Calculated properties

compound & space group & theory & result \\
\hline
LiAlO2 & R-3m & SOGGA & unit-cell volume (hexagonal axes) 117.0 Å³; number of formula units Z 3 \\
orthorhombic V$_{4}$O$_{9}$ & Pnma & DFT-r2SCAN & unit cell volume (52 atoms) 600.6 Å³ \\
K2Mn3Ge5O14 & P-1 & PBE+U & unit cell volume (24 atoms) 351.8 Å³ \\
K2Mn5Cl12 & P-1 & r²SCAN+U+rVV10 & unit cell volume (19 atoms) 511.9 Å³ \\